DFT results

Task: estimate the r²SCAN result for Sc2WO6 (space group P42/mnm).
Answer: ratio of bulk modulus to shear modulus 2.14, longitudinal sound velocity v_L 7.49 km/s, S-wave velocity V_S 4.02 km/s, Debye velocity 4.49 km/s, Debye temperature T_D 588 K and amorphous limit of the lattice thermal conductivity 1.7 W/(m·K)

Task: estimate the r²SCAN result for HfTaIr6 (space group #123) (remark: metallic, and in good metals electrons carry most of the heat).
Answer: ratio of bulk modulus to shear modulus 1.62, longitudinal sound velocity v_L 5.33 km/s, S-wave velocity V_S 3.10 km/s, Debye velocity 3.44 km/s, Debye temperature T_D 415 K and amorphous limit of the lattice thermal conductivity 1.1 W/(m·K)

Q: What does r²SCAN give for Y6PdAs2Se3 (space group #12) (remark: metallic, and in good metals electrons carry most of the heat)?
A: The ratio of bulk modulus to shear modulus is 1.79, the longitudinal sound velocity v_L is 4.80 km/s, the S-wave velocity V_S is 2.71 km/s, the Debye velocity is 3.02 km/s, the Debye temperature T_D is 310 K and the amorphous limit of the lattice thermal conductivity is 0.68 W/(m·K).

Q: What does r²SCAN+rVV10 give for MgSb (space group #61)?
A: The ratio of bulk modulus to shear modulus is 2.02, the longitudinal sound velocity v_L is 4.09 km/s, the S-wave velocity V_S is 2.23 km/s, the Debye velocity is 2.49 km/s, the Debye temperature T_D is 248 K and the amorphous limit of the lattice thermal conductivity is 0.53 W/(m·K).

Q: What does r²SCAN give for WMo (space group #8) (remark: metallic, and in good metals electrons carry most of the heat)?
A: The ratio of bulk modulus to shear modulus is 2.06, the longitudinal sound velocity v_L is 5.76 km/s, the S-wave velocity V_S is 3.12 km/s, the Debye velocity is 3.49 km/s, the Debye temperature T_D is 414 K and the amorphous limit of the lattice thermal conductivity is 1.1 W/(m·K).

Task: estimate the r²SCAN result for Mg5Au3In (space group P63/mcm) (remark: metallic, and in good metals electrons carry most of the heat).
Answer: ratio of bulk modulus to shear modulus 4.09, longitudinal sound velocity v_L 3.45 km/s, S-wave velocity V_S 1.48 km/s, Debye velocity 1.67 km/s, Debye temperature T_D 187 K and amorphous limit of the lattice thermal conductivity 0.50 W/(m·K)

Q: What does r²SCAN+U give for AgNiPd2O6 (space group #12)?
A: The ratio of bulk modulus to shear modulus is 3.14, the longitudinal sound velocity v_L is 4.32 km/s, the S-wave velocity V_S is 2.04 km/s, the Debye velocity is 2.30 km/s, the Debye temperature T_D is 290 K and the amorphous limit of the lattice thermal conductivity is 0.84 W/(m·K).

Task: estimate the r²SCAN result for KPr(SeO4)2 (space group #14).
Answer: ratio of bulk modulus to shear modulus 1.65, longitudinal sound velocity v_L 4.17 km/s, S-wave velocity V_S 2.42 km/s, Debye velocity 2.68 km/s, Debye temperature T_D 324 K and amorphous limit of the lattice thermal conductivity 0.82 W/(m·K)

Task: estimate the r²SCAN+rVV10 result for BaZnOTe (space group #156).
Answer: ratio of bulk modulus to shear modulus 2.35, longitudinal sound velocity v_L 3.70 km/s, S-wave velocity V_S 1.93 km/s, Debye velocity 2.16 km/s, Debye temperature T_D 219 K and amorphous limit of the lattice thermal conductivity 0.49 W/(m·K)

Q: What does r²SCAN+rVV10 give for SbPO4 (space group P21/m)?
A: The ratio of bulk modulus to shear modulus is 1.84, the longitudinal sound velocity v_L is 4.22 km/s, the S-wave velocity V_S is 2.37 km/s, the Debye velocity is 2.63 km/s, the Debye temperature T_D is 330 K and the amorphous limit of the lattice thermal conductivity is 0.88 W/(m·K).

Q: What does r²SCAN give for Mg5Pt4Ag (space group #123) (remark: metallic, and in good metals electrons carry most of the heat)?
A: The ratio of bulk modulus to shear modulus is 2.15, the longitudinal sound velocity v_L is 4.19 km/s, the S-wave velocity V_S is 2.24 km/s, the Debye velocity is 2.50 km/s, the Debye temperature T_D is 296 K and the amorphous limit of the lattice thermal conductivity is 0.76 W/(m·K).

Q: What does r²SCAN give for Sc4MgRu3 (space group #123) (remark: metallic, and in good metals electrons carry most of the heat)?
A: The ratio of bulk modulus to shear modulus is 2.30, the longitudinal sound velocity v_L is 5.52 km/s, the S-wave velocity V_S is 2.90 km/s, the Debye velocity is 3.24 km/s, the Debye temperature T_D is 372 K and the amorphous limit of the lattice thermal conductivity is 0.93 W/(m·K).

Task: estimate the r²SCAN result for BaLaZn2 (space group #123) (remark: metallic, and in good metals electrons carry most of the heat).
Answer: ratio of bulk modulus to shear modulus 1.60, longitudinal sound velocity v_L 3.32 km/s, S-wave velocity V_S 1.94 km/s, Debye velocity 2.15 km/s, Debye temperature T_D 206 K and amorphous limit of the lattice thermal conductivity 0.42 W/(m·K)

Q: What does r²SCAN give for HfTi5Ru4 (space group #123) (remark: metallic, and in good metals electrons carry most of the heat)?
A: The ratio of bulk modulus to shear modulus is 1.90, the longitudinal sound velocity v_L is 5.97 km/s, the S-wave velocity V_S is 3.32 km/s, the Debye velocity is 3.70 km/s, the Debye temperature T_D is 443 K and the amorphous limit of the lattice thermal conductivity is 1.1 W/(m·K).

Q: What does r²SCAN give for NbPd2Zn3 (space group P4/mmm) (remark: metallic, and in good metals electrons carry most of the heat)?
A: The ratio of bulk modulus to shear modulus is 2.81, the longitudinal sound velocity v_L is 4.96 km/s, the S-wave velocity V_S is 2.44 km/s, the Debye velocity is 2.74 km/s, the Debye temperature T_D is 333 K and the amorphous limit of the lattice thermal conductivity is 0.92 W/(m·K).

Task: estimate the r²SCAN+rVV10 result for Sn2(BF4)F3 (space group #62).
Answer: ratio of bulk modulus to shear modulus 3.42, longitudinal sound velocity v_L 2.63 km/s, S-wave velocity V_S 1.21 km/s, Debye velocity 1.36 km/s, Debye temperature T_D 163 K and amorphous limit of the lattice thermal conductivity 0.46 W/(m·K)